With r2SCAN+U, we obtain for Cu2K6O5 (space group C2/m, #12) a magnetic moment per atom of 0.00 μ_B/atom.
With OFR2, we obtain for TiMo2Co (space group Imm2) (spins parallel) a magnetic moment per atom of 0.34 μ_B/atom.